Mo4Ir (I4/m) by r2SCAN -> cell volume V (Z = 2) 154.0 Å³